Computed values

| Formula | Symmetry | Case | Functional | Remark | Result |
|---|---|---|---|---|---|
| Cd3S2Te | Cmc2_1 | - | HSE06 | - | computed band gap 1.9 eV |
| Cs3KAg2Sb2 | Pm | - | r2SCAN+rVV10 | - | nearest neighbours (Ag–Sb) 2.69 Å; nearest neighbours (K–Sb) 3.72 Å; nearest neighbours (Cs–Sb) 3.73 Å; nearest neighbours (Cs–K) 3.77 Å; nearest neighbours (Cs–Ag) 3.85 Å |
| Zn2GaMg | Pmma | [001] axis strained uniaxially by +1% | HSE06 | - | density of states within about 0.2 eV of the Fermi level 0.276 states/eV per atom; energy relative to the unstrained cell 0.531 meV/atom; uniaxial stress, positive in tension 1.053 GPa |
| MgPdIn | F-43m | (210) surface | r2SCAN+rVV10 | - | surface energy 1.1 J/m2 |
| Al2AmCmO6 | Imm2 | - | r²SCAN | - | other spins edge below the valence band top 1.12 eV; other spins edge above the conduction band bottom 2.68 eV |
| KRu(SO4)2 | C2/m | - | r²SCAN | - | hole mass (along a) 5.3 m_e; hole mass (along b) 7.5 m_e |
| HfTiMoZn | P4mm | - | r²SCAN | - | wavelength (dip in reflectance) 600 nm; reflectance (dip in reflectance) 46 % |
| CuZnInO3 | P3m1 | - | r2SCAN+rVV10 | - | density of states within about 0.2 eV of the Fermi level 0.815 states/eV per atom |
| klebelsbergite (Sb4O4(SO4)(OH)2) | - | V_O, 4a site (0.12, 0.49, 0.59), in equilibrium with the host's decomposition products | r2SCAN with HSE06 band edges | further charges may be stable | formation energy with Fermi level in mid gap 2.23 eV |
| Ta3Ga2(110) surface | P4/mbm | terminated by a half-occupied layer of Ta2Ga2, with Ga beneath | r²SCAN | - | work function 4.5 eV |
| LiSiBS4 | I-4 | - | r2SCAN shifted to the HSE06 gap | - | refractive index at long wavelengths 2.25; electronic permittivity 5.05; refractive index at 589 nm 2.32; birefringence at long wavelengths 0.026; birefringence at 589 nm 0.025; Abbe number 23 |
| LaOS | Cmce | - | r2SCAN+SOC | - | undoped Seebeck coefficient with scattering by density of states (900 K) 720 μV/K |